First-principles data

compound	space group	method	result
La3Fe2Si7	Cmmm	DFT (r2SCAN)	plasma frequency 2.25 eV; rms electron group velocity at EF 3.11 ×10⁵ m/s; product of resistivity and mean free path 34.0 ×10⁻¹⁶ Ω m²; min. plasma freq. 1.46 eV; maximum plasma energy ħω_p 2.82 eV; electrical resistivity times electron mean free path (ρ·λ) for transport along the best axis 23.8 ×10⁻¹⁶ Ω m²
niobium tetratelluride	P4/mcc, #124	HSE06+SOC	σa/τ (undoped, 300 K) 76 ×10¹⁸ per Ω m s; σa/τ (undoped, 600 K) 76 ×10¹⁸ per Ω m s; σa/τ (undoped, 900 K) 75 ×10¹⁸ per Ω m s; σcc/τ at zero doping and T = 300 K 220 ×10¹⁸ per Ω m s; σcc/τ at zero doping and T = 600 K 220 ×10¹⁸ per Ω m s; σcc/τ at zero doping and T = 900 K 210 ×10¹⁸ per Ω m s